{"compound": "intermetallic MnNi₅", "space_group": "Cmmm, #65", "method": "the RPA on formation and cohesion (on r²SCAN's orbitals)", "cohesive energy by the RPA [eV per atom]": 4.08}
{"compound": "arsenopyrite (FeAsS)", "method": "the RPA on formation and cohesion (on r²SCAN's orbitals)", "cohesive energy by the RPA [eV per atom]": 3.72}
{"compound": "Ca₂AgAsSe", "space_group": "P6̄m2, #187", "method": "the RPA on formation and cohesion (on r²SCAN's orbitals)", "cohesive energy by the RPA [eV per atom]": 3.53}